Simulation summary

Formula  Space group  Case  Theory  Remark  Result  experiment
MgIrO4  Pnc2, no. 30  -  r2SCAN meta-GGA  -  states at the Fermi level 0.10 per eV per atom  -
Ni5B2  C2/c, no. 15  -  r2SCAN meta-GGA  -  bulk modulus 249 GPa  -
Sr2Sn  Fm-3m, no. 225  -  r2SCAN meta-GGA  -  energy above hull 16 meV/atom; cohesive energy 3.02 eV/atom; density 3.80 g/cm³; formation energy with spin-orbit coupling -0.739 eV/atom  Sr2Sn (NiSiTi type, Pnma): density 4.29 g/cm³ (X-ray diffraction)
HgAu2S2  C2/m, no. 12  -  r2SCAN+rVV10  -  nearest neighbours (Au–S) 2.30 Å; nearest neighbours (Hg–S) 2.37 Å  -
MgTiRhPd  F-43m, no. 216  -  r2SCAN meta-GGA  -  nearest neighbours (Mg–Pd) 2.69 Å; nearest neighbours (Mg–Rh) 2.69 Å; nearest neighbours (Ti–Rh) 2.69 Å  -
Au2InSb  R-3m, no. 166  -  HSE06 hybrid DFT  -  theoretical band gap with spin-orbit coupling 0.00 eV  -
RhCo8S8  I4/mmm, no. 139  Sn_Co, 1/16 substitution  OFR2  doubtful: it includes the strain energy of another functional's geometry  substitution energy 3.38 eV  -
Rb3Ni2PaO6  C2/m, no. 12  -  HSE06 hybrid DFT  -  sizes of the largest moments within atomic spheres (Ni) 1.72 μB  -
CuAsO3  R-3  (2-1-19) surface, ending in CuAsO2 (out of Cu2As2O5) over O  r2SCAN meta-GGA  -  work function 5.68 eV  -
AgSbS2 (silver antimony sulfide)  R-3m, no. 166  -  r2SCAN meta-GGA  -  density 5.750 g/cm³; mean distance to the nearest neighbour 2.767 Å; lattice constant a 3.944 Å; lattice constant c 18.89 Å; shortest distance from Ag to another atom 2.767 Å  AgSbS2 (miargyrite, C2/c): density 5.25 g/cm³ (specific gravity of mineral)
Ta2Co  I4/mcm  -  r2SCAN meta-GGA  -  resistivity at 300 K (a) 47 μΩ cm; resistivity at 300 K (c) 50 μΩ cm  -
Pd3PtAl3Ge  R3, no. 146  -  r2SCAN meta-GGA  -  interband ε2 (3 eV) 15; interband ε2 (5 eV) 7.0  -